Calculated properties

NbW2Al6 [C222, orthorhombic] by MACE-MPA-0 (machine-learned potential) => unit cell volume 283.0 Å³, number of formula units Z 2
Ti6Al2Sn2N3 [R-3m, rhombohedral] by r2SCAN meta-GGA => cell volume (hexagonal axes) 563.2 Å³, number of atoms in the cell 39
La2NiCu [P4/mmm] by DFT (PBEsol) => cell volume 88.45 Å³, number of formula units Z 1
Rb2CdF2Br2 [I4/mmm, tetragonal] by BEEF-vdW => cell volume V 393.4 Å³, number of formula units Z 2, volume per atom 28.10 Å³
Rb2KPaCl8 [P2/m] by r²SCAN+rVV10 => unit cell volume (12 atoms) 406.2 Å³
CuScAl4O8 [R3m, rhombohedral] by r²SCAN+D3(BJ) => unit cell volume (hexagonal axes, 42 atoms) 405.8 Å³
ZrSn2TiO8 [I-4, tetragonal] by SevenNet-0 (machine-learned potential) => unit cell volume 274.4 Å³, number of formula units Z 2, volume per atom 11.43 Å³
AgPd(IO3)3 [P-1, triclinic] by DFT (PBE) (remark: it relaxed far from the starting structure) => cell volume 493.1 Å³, number of atoms in the cell 28
Cd2SiGeN4 [I-4, tetragonal] by r2SCAN meta-GGA => volume of the conventional unit cell (16 atoms) 198.2 Å³
CdZn3Te4 [P3m1] by optB88-vdW => cell volume V 253.4 Å³, number of formula units Z 1
C1b NiMnSb by DFT (PBEsol) => cell volume (12 atoms) 197.1 Å³
YGa6 [Pm-3m, cubic] by DFT-LDA => volume of the unit cell 194.6 Å³, number of formula units Z 1